Calculated properties

r²SCAN gives Sc2Fe2SiP (Pmc2_1) a unit-cell volume of 180.1 Å³ and a number of atoms in the cell of 12.
r²SCAN gives Ga2STe2 (Imm2) a conventional cell volume (Z = 2) of 292.5 Å³.
LDA gives Pb4SSeTe2 (Pmmm) a volume of the conventional unit cell of 232.9 Å³ and a number of formula units Z of 1.
r2SCAN+rVV10 predicts that Hg2SeS (P-4m2) has a unit cell volume of 109.0 Å³ and a number of formula units Z of 1.